{"formula": "orthorhombic Mg6PdPt5", "sg": "Cmmm", "xc": "r²SCAN", "interband ε2 (3 eV)": 9.2, "interband ε2 (5 eV)": 4.6}
{"formula": "CaNiCu", "sg": "Cm", "xc": "r²SCAN", "interband ε2 (0.5 eV)": 62, "interband ε2 (0.75 eV)": 34, "interband ε2 (1 eV)": 29, "interband ε2 (1.25 eV)": 23, "interband ε2 (1.5 eV)": 20, "interband ε2 (2 eV)": 15}
{"formula": "Ni3Ru2Ir4", "sg": "C2/m", "xc": "r²SCAN", "interband ε2 (0.5 eV)": 169, "interband ε2 (0.75 eV)": 109, "interband ε2 (1 eV)": 83, "interband ε2 (1.25 eV)": 70, "interband ε2 (1.5 eV)": 67, "interband ε2 (2 eV)": 46}
{"formula": "tetragonal Pd4CuGaAs", "sg": "P4/mmm", "xc": "r²SCAN", "interband ε2 (0.5 eV)": 45, "interband ε2 (0.75 eV)": 48, "interband ε2 (1 eV)": 35, "interband ε2 (1.25 eV)": 23, "interband ε2 (1.5 eV)": 21, "interband ε2 (2 eV)": 17}
{"formula": "orthorhombic Zr6C4P", "sg": "Cmcm", "xc": "r²SCAN", "interband ε2 (3 eV)": 13, "interband ε2 (5 eV)": 9.4}
{"formula": "cubic ScRh2In", "sg": "Fm-3m", "xc": "r²SCAN", "interband ε2 (3 eV)": 11, "interband ε2 (5 eV)": 11}
{"formula": "Mg3ZnIn3", "sg": "Cmmm", "xc": "r²SCAN", "interband ε2 (3 eV)": 9.6, "interband ε2 (5 eV)": 1.5}
{"formula": "GdPuMn2As2O2", "sg": "P4mm", "xc": "r²SCAN", "interband ε2 (0.5 eV)": 3.9, "interband ε2 (0.75 eV)": 3.0, "interband ε2 (1 eV)": 3.9, "interband ε2 (1.25 eV)": 3.8, "interband ε2 (1.5 eV)": 4.0, "interband ε2 (2 eV)": 6.6}
{"formula": "Ba2AgZn3Sn4", "sg": "P-4m2", "xc": "r²SCAN", "interband ε2 (0.5 eV)": 77, "interband ε2 (0.75 eV)": 31, "interband ε2 (1 eV)": 17, "interband ε2 (1.25 eV)": 11, "interband ε2 (1.5 eV)": 13, "interband ε2 (2 eV)": 19}
{"formula": "cubic CaLaAgGa", "sg": "F-43m", "xc": "r²SCAN", "interband ε2 (3 eV)": 5.8, "interband ε2 (5 eV)": 5.0}
{"formula": "orthorhombic Hf2Si", "sg": "Pnma", "xc": "r²SCAN", "interband ε2 (0.5 eV)": 45, "interband ε2 (0.75 eV)": 37, "interband ε2 (1 eV)": 36, "interband ε2 (1.25 eV)": 31, "interband ε2 (1.5 eV)": 30, "interband ε2 (2 eV)": 22}
{"formula": "tetragonal LaMg2PtAu", "sg": "I4mm", "xc": "r²SCAN", "interband ε2 (0.5 eV)": 97, "interband ε2 (0.75 eV)": 60, "interband ε2 (1 eV)": 32, "interband ε2 (1.25 eV)": 20, "interband ε2 (1.5 eV)": 13, "interband ε2 (2 eV)": 14}
{"formula": "orthorhombic Au6ZnIn", "sg": "Fmmm", "xc": "r²SCAN", "interband ε2 (0.5 eV)": 74, "interband ε2 (0.75 eV)": 41, "interband ε2 (1 eV)": 21, "interband ε2 (1.25 eV)": 13, "interband ε2 (1.5 eV)": 8.7, "interband ε2 (2 eV)": 6.3}
{"formula": "orthorhombic MgPtSi", "sg": "Pnma", "xc": "r²SCAN", "interband ε2 (3 eV)": 8.2, "interband ε2 (5 eV)": 8.0}
{"formula": "orthorhombic SrAg2Ga6", "sg": "Immm", "xc": "r²SCAN", "interband ε2 (3 eV)": 19, "interband ε2 (5 eV)": 4.4}
{"formula": "tetragonal BaCa2RhIn", "sg": "P4/mmm", "xc": "r²SCAN", "interband ε2 (3 eV)": 7.3, "interband ε2 (5 eV)": 4.0}